Simulation summary

| Compound | Symmetry | Functional | Heyd–Scuseria–Ernzerhof (HSE06) bulk modulus B [GPa] | Shear modulus (HSE06) [GPa] | Elastic modulus E at the HSE06 level [GPa] | measured |
|---|---|---|---|---|---|---|
| AlScO3 perovskite | No. 62 | HSE06 hybrid DFT | 229 | 131 | 330 | bulk modulus 218 GPa (orthorhombic perovskite, 298 K), shear modulus 140 GPa (perovskite, isotropic aggregate value) |